Simulation summary

PBEsol+DMFT predicts that Co4Pt5Zn (space group P4/mmm, No. 123) has an electronic heat capacity coefficient γ of 223.1 mJ/(mol K²).

r²SCAN predicts that ThPdP2 (space group I-4m2, No. 119) has an energy above hull of 4 meV/atom, a cohesive energy of 5.37 eV/atom, a states at Fermi level of 0.27 per eV per atom, an unenhanced Sommerfeld coefficient of 2.52 mJ/(mol K²), a density of 8.39 g/cm³ and a formation energy with spin-orbit coupling of -1.162 eV/atom.

r2SCAN+U gives CeB2O4Cl (space group P-1, No. 2) an isochoric heat capacity (50 K) of 26.4 J/(mol K), an isochoric heat capacity (100 K) of 64.0 J/(mol K), an isochoric heat capacity (200 K) of 104.0 J/(mol K), an isochoric heat capacity (298 K) of 128.0 J/(mol K), an isochoric heat capacity (600 K) of 167.2 J/(mol K) and an isochoric heat capacity (1000 K) of 185.6 J/(mol K).

r²SCAN predicts that RhPt (space group P4/mmm) has an energy above hull of 10 meV/atom, a cohesive energy of 5.58 eV/atom, a states at Fermi level of 1.69 per eV per atom, an unenhanced Sommerfeld coefficient of 7.96 mJ/(mol K²), a density of 17.07 g/cm³ and a formation energy with spin-orbit coupling of -0.033 eV/atom.